Calculations on ScBiAc$_{2}$S$_{6}$ in P2$_{1}$/c, monoclinic with r²SCAN+rVV10 yield an energy above hull of 18 meV/atom, a cohesive energy of 5.25 eV/atom, a density of 5.87 g/cm³ and a formation energy with spin-orbit coupling of -1.919 eV/atom. Calculations on Cr$_{2}$BiSbO$_{8}$ in Cmmm, orthorhombic with r²SCAN+U yield an energy above hull of 77 meV/atom, a density of 6.91 g/cm³ and a formation energy with spin-orbit coupling of -1.727 eV/atom. With r²SCAN+rVV10, we obtain for PaSmSe$_{4}$ in C2/m, monoclinic (remark: 4f levels left out) an energy above hull of 47 meV/atom and a density of 6.25 g/cm³. Calculations on C$_{16}$H$_{16}$ClNO$_{3}$ in P2$_{1}$, monoclinic with r²SCAN+rVV10 yield an energy above hull of 280 meV/atom, a cohesive energy of 4.89 eV/atom and a density of 1.45 g/cm³. Calculations on Ba1 Ce2 Fe1 S5 in I4/mcm with r²SCAN yield an energy above hull of 6 meV/atom, a cohesive energy of 5.30 eV/atom and a density of 4.94 g/cm³. Calculations on Cu$_{2}$Ca$_{3}$O$_{4}$F$_{2}$ in I4/mmm, tetragonal with r²SCAN yield an energy above hull of 68 meV/atom, a cohesive energy of 5.02 eV/atom and a density of 4.30 g/cm³. Calculations on Sn$_{2}$BiKBr$_{8}$ in P2/m, monoclinic with r²SCAN+rVV10 yield an energy above hull of 55 meV/atom, a cohesive energy of 2.83 eV/atom, a density of 4.38 g/cm³ and a formation energy with spin-orbit coupling of -0.943 eV/atom. With r²SCAN+rVV10, we obtain for AsF$_{5}$ in I4/m, tetragonal an energy above hull of 25 meV/atom, a cohesive energy of 3.47 eV/atom and a density of 3.87 g/cm³. Calculations on InAsO$_{4}$ in I4$_{1}$/amd, tetragonal with r²SCAN yield an energy above hull of 36 meV/atom, a cohesive energy of 4.33 eV/atom and a density of 5.82 g/cm³. Calculations on Cu$_{2}$Rb$_{2}$GeCl$_{6}$ in C2/m, monoclinic with r²SCAN+rVV10 yield an energy above hull of 88 meV/atom, a cohesive energy of 3.30 eV/atom and a density of 3.35 g/cm³. With r²SCAN+rVV10, we obtain for In$_{6}$CdBr$_{8}$ in R$\bar{3}$, rhombohedral an energy above hull of 45 meV/atom, a cohesive energy of 2.70 eV/atom and a density of 4.75 g/cm³. With r²SCAN+rVV10, we obtain for PdLi$_{2}$Br$_{6}$ in P$\bar{3}$1m, trigonal an energy above hull of 0.0 meV/atom, a cohesive energy of 2.79 eV/atom and a density of 4.38 g/cm³.